Calculated properties

crystal	space group	system	theory	magnetic moment [μ_B/atom]
Fe₂SiZn	P4/mmm	uniaxially strained by +4.5% along [001]	LDA	0.3